Fe3Ni4Zn in Pmmm was studied in r²SCAN + SOC, where its spin magnetisation equals 1.43 T.
Sr2MgPd4Sn3 in P-4m2 was studied in DFT (r2SCAN), where its lateral contraction ratio ν equals 0.41, its density equals 7.09 g/cm^3 and its bulk modulus (K) equals 77.1 GPa.
MnF6 in P-1 was studied in spin-polarised G0W0@HSE06 (with PBEsol+U's spin-orbit coupling added), where its CBM spin splitting (G0W0+SOC, HSE06 starting point) equals 1.49 eV, its SOC-corrected G₀W₀ bandgap (HSE06 starting point) equals 3.79 eV and its separation between the CBM and the lowest empty d state in spin-orbit-corrected one-shot GW starting from HSE06 equals 0.00 eV.
calcite-type GaBO3 in R-3c was studied in phonons at Γ and the response to a field (r²SCAN), where its static dielectric constant used in AMSET equals 9.9 and its effective polar optical phonon energy equals 74 meV.
CaBeTeO5 in C2/c was studied in DFT (r2SCAN), where its magnitude of e²qQ/h at the Be site equals 0.120 MHz, its max. NQR freq. (Be) equals 0.060 MHz, its Vzz(Te) equals 14.8 ×10²¹ V/m² and its Te quadrupolar asymmetry parameter ηQ equals 0.23.
A neutral iridium-site vacancy (V_Ir) in Sc6IrTe2 in P-62m (Ir-rich) was studied in DFT (r2SCAN), where its defect formation energy (no ionic relaxation) equals 3.37 eV.
Zr10IrSb5 in I422 was studied in DFT (r2SCAN) (remark: metallic, and in good metals electrons carry most of the heat), where its B/G equals 2.20, its compressional wave velocity equals 4.95 km/s, its vt equals 2.63 km/s, its mean sound speed equals 2.94 km/s, its Debye temperature (ΘD) equals 314 K and its κ_min equals 0.73 W/(m K).
Within r²SCAN+rVV10, LiGa(111) (Fd-3m) deposited on Cu2ZnGeS4(001) (I-42m) (remark: this method failed a lab check: work of separation) is found to have a work of interfacial separation of 1.07 J/m².
Hf3TiN in C2/m was studied in DFT (r2SCAN), where its ρλ figure of merit along the worst transport axis equals 17.3 ×10⁻¹⁶ Ω m².
Experimentally, unstrained CdTe (zinc blende, F-43m) has a band gap of 1.5 eV. CdTe (+0.8% uniaxial strain along [110]) was studied in MS2, where its theoretical min. direct gap equals 0.978 eV.
amorphous Si29Te39S32 was studied in r²SCAN+rVV10 (remark: a learned potential made the glass; this method failed its lab check; its conductivities tend to be low), where its thermal conductivity at 100 K from Allen-Feldman theory equals 0.103 W/(m K), its thermal conductivity at 150 K from Allen-Feldman theory equals 0.111 W/(m K), its thermal conductivity at 200 K from Allen-Feldman theory equals 0.116 W/(m K), its thermal conductivity at 250 K from Allen-Feldman theory equals 0.119 W/(m K), its thermal conductivity at 400 K from Allen-Feldman theory equals 0.124 W/(m K) and its thermal conductivity at 500 K from Allen-Feldman theory equals 0.125 W/(m K).
Holes in GeOF2 in Pnna was studied in r²SCAN + SOC (remark: The holes are so heavy that they may hop rather than move in bands, which the calculation assumes), where its Seebeck coefficient at 600 K and a carrier concentration of 1e+18 cm⁻³ equals 882 uV/K, its Seebeck coefficient at 600 K and a carrier concentration of 1e+19 cm⁻³ equals 684 uV/K, its Seebeck coefficient at 600 K and a carrier concentration of 1e+20 cm⁻³ equals 485 uV/K and its Seebeck coefficient at 600 K and a carrier concentration of 1e+21 cm⁻³ equals 286 uV/K.
Ag3Sn3Se8 in R-3m was studied in r²SCAN+rVV10, where its μ_0M_s equals 0.023 T and its spin polarization at EF equals -29 %.
K2Cu(C2O4)2·4H2O in P21/c was studied in r²SCAN+rVV10, where its stiffness coefficient c11 equals 25.8 GPa, its stiffness coefficient c12 equals 21.0 GPa, its stiffness coefficient c13 equals 15.6 GPa, its stiffness coefficient c22 equals 43.7 GPa, its stiffness coefficient c23 equals 22.6 GPa and its stiffness coefficient c33 equals 61.6 GPa.
Within DFT (r2SCAN), K4TlF5 in I4/m is found to have an avg. Bader vol. (K) of 19.4 Å3, an avg. Bader vol. (Tl) of 29.1 Å3 and an avg. Bader vol. (F) of 17.4 Å3.
Within r²SCAN+rVV10, Ti4NbS5Se5 in P3m1 is found to have a softest optical mode frequency at q = 0 (negative if unstable) of 17.05 cm⁻¹.